Simulation summary

Task: estimate the DFT (r2SCAN) result for L12 TaIr3.
Answer: cell volume V (4 atoms) 59.54 Å³